Task: estimate the r2SCAN with HSE06 band edges result for interstitial Mg in lithium niobate-type TiMgO3 (remark: further charges may be stable).
Answer: 0–0 transition energy for hole capture starting from charge state +1 4.02 eV, lattice relaxation energy for hole capture by the +1 charge state 0.84 eV, mean phonon energy Eph for capture of a hole by the +1 charge state 88 meV, lower-bound estimate of the Huang–Rhys parameter S for hole trapping in charge state +1 9.6, classical activation barrier to radiationless hole capture at a centre of charge +1 2.99 eV and Eem (radiative h⁺ capture, initial charge +1) 3.17 eV

Task: estimate the r2SCAN+rVV10 with HSE06 band edges result for O-site N in orthorhombic Hg2GeO4 (Fddd).
Answer: 0–0 transition energy for hole capture starting from charge state -1 1.72 eV, lattice relaxation energy for hole capture by the -1 charge state 0.52 eV, mean phonon energy Eph for capture of a hole by the -1 charge state 47 meV, lower-bound estimate of the Huang–Rhys parameter S for hole trapping in charge state -1 11.1, classical activation barrier to radiationless hole capture at a centre of charge -1 0.69 eV and Eem (radiative h⁺ capture, initial charge -1) 1.20 eV

Q: What does r2SCAN with HSE06 band edges give for a vacant Li site in tetragonal ScLiO2 (I4_1/amd)?
A: The zero-phonon line for electron capture in charge state 0 is 4.82 eV, the lattice reorganization energy λ (e⁻ capture, initial q = 0) is 1.16 eV, the average phonon energy for electron capture in charge state 0 is 64 meV, the lower-bound estimate of the Huang–Rhys parameter S for electron trapping in charge state 0 is 18.3, the classical barrier for nonradiative electron capture in the 0 charge state is 2.86 eV and the photoluminescence peak energy for radiative recombination of a conduction-band electron with the defect in charge state 0 is 3.65 eV.

Q: What does r2SCAN with HSE06 band edges give for a vacant O site in monoclinic Bi2BaB4O10 (P2_1/c) (Wyck. 4e, frac. coords [0.44, 0.12, 0.41]) (remark: further charges may be stable)?
A: The 0–0 transition energy for hole capture starting from charge state +1 is 2.63 eV, the lattice relaxation energy for hole capture by the +1 charge state is 1.53 eV, the mean phonon energy Eph for capture of a hole by the +1 charge state is 39 meV, the classical activation barrier to radiationless hole capture at a centre of charge +1 is 0.20 eV, the Eem (radiative h⁺ capture, initial charge +1) is 1.10 eV and the emission linewidth at 300 K for hole capture by the +1 charge state is 0.72 eV.

Q: What does r2SCAN with HSE06 band edges give for As-site Ge in orthorhombic As2O5 (site 4a: 0.12 0.65 0.9)?
A: The zero-phonon line for electron capture in charge state 0 is 2.23 eV, the lattice reorganization energy λ (e⁻ capture, initial q = 0) is 1.23 eV, the average phonon energy for electron capture in charge state 0 is 63 meV, the lower-bound estimate of the Huang–Rhys parameter S for electron trapping in charge state 0 is 19.4, the classical barrier for nonradiative electron capture in the 0 charge state is 0.20 eV and the photoluminescence peak energy for radiative recombination of a conduction-band electron with the defect in charge state 0 is 1.00 eV.

Q: What does r2SCAN with HSE06 band edges give for interstitial O in triclinic CaGe2O5 (P-1) (remark: further charges may be stable)?
A: The 0–0 transition energy for hole capture starting from charge state -1 is 2.77 eV and the classical activation barrier to radiationless hole capture at a centre of charge -1 is 0.04 eV.

Q: What does r2SCAN+rVV10 with HSE06 band edges give for Al-site Ni in rhombohedral AlCdSbS (R3m)?
A: The 0–0 transition energy for hole capture starting from charge state -1 is 0.57 eV, the lattice relaxation energy for hole capture by the -1 charge state is 0.15 eV, the mean phonon energy Eph for capture of a hole by the -1 charge state is 30 meV, the lower-bound estimate of the Huang–Rhys parameter S for hole trapping in charge state -1 is 5.2, the classical activation barrier to radiationless hole capture at a centre of charge -1 is 0.28 eV and the Eem (radiative h⁺ capture, initial charge -1) is 0.42 eV.

Task: estimate the r2SCAN with HSE06 band edges result for P-site O in monoclinic Ca3Ge2P4 (P2_1/c) (Wyck. 4e, frac. coords [0.0, 0.56, 0.75]).
Answer: zero-phonon line for electron capture in charge state 0 0.96 eV, lattice reorganization energy λ (e⁻ capture, initial q = 0) 0.49 eV, average phonon energy for electron capture in charge state 0 30 meV, lower-bound estimate of the Huang–Rhys parameter S for electron trapping in charge state 0 16.3, classical barrier for nonradiative electron capture in the 0 charge state 0.11 eV and photoluminescence peak energy for radiative recombination of a conduction-band electron with the defect in charge state 0 0.47 eV

Q: What does r2SCAN with HSE06 band edges give for a vacant O site in rhombohedral VGa3O7 (R3m) (crystallographic site 9b, atomic coordinates (0.2, 0.8, 0.77)) (remark: further charges may be stable; The perfect crystal gains by a distortion that a defect or a carrier set off in another calculation, so it is probably unstable at 0 K, and these numbers are for the undistorted form)?
A: The 0–0 transition energy for hole capture starting from charge state +1 is 3.36 eV, the lattice relaxation energy for hole capture by the +1 charge state is 1.42 eV, the mean phonon energy Eph for capture of a hole by the +1 charge state is 67 meV, the classical activation barrier to radiationless hole capture at a centre of charge +1 is 0.66 eV, the Eem (radiative h⁺ capture, initial charge +1) is 1.94 eV and the emission linewidth at 300 K for hole capture by the +1 charge state is 0.78 eV.

Q: What does r2SCAN with HSE06 band edges give for Cl on S's site in CdSbS2Cl (Pnma) (site 4c at 0.24 0.25 0.33)?
A: The 0–0 transition energy for hole capture starting from charge state -1 is 1.82 eV, the lattice relaxation energy for hole capture by the -1 charge state is 1.06 eV, the mean phonon energy Eph for capture of a hole by the -1 charge state is 14 meV, the lower-bound estimate of the Huang–Rhys parameter S for hole trapping in charge state -1 is 76.4, the classical activation barrier to radiationless hole capture at a centre of charge -1 is 0.14 eV and the Eem (radiative h⁺ capture, initial charge -1) is 0.77 eV.

Task: estimate the r2SCAN with HSE06 band edges result for interstitial Si in diamond cubic Si (Fd-3m) (remark: further charges may be stable).
Answer: 0–0 transition energy for hole capture starting from charge state 0 0.62 eV, lattice relaxation energy for hole capture by the 0 charge state 0.54 eV, mean phonon energy Eph for capture of a hole by the 0 charge state 14 meV, lower-bound estimate of the Huang–Rhys parameter S for hole trapping in charge state 0 37.3 and classical activation barrier to radiationless hole capture at a centre of charge 0 0.00 eV

Task: estimate the r2SCAN with HSE06 band edges result for antisite F on the P sublattice in tetragonal ZnSrPF (P4/nmm) (remark: further charges may be stable).
Answer: zero-phonon line for electron capture in charge state +2 1.21 eV, lattice reorganization energy λ (e⁻ capture, initial q = +2) 0.66 eV, average phonon energy for electron capture in charge state +2 20 meV, lower-bound estimate of the Huang–Rhys parameter S for electron trapping in charge state +2 33.2, classical barrier for nonradiative electron capture in the +2 charge state 0.12 eV and photoluminescence peak energy for radiative recombination of a conduction-band electron with the defect in charge state +2 0.55 eV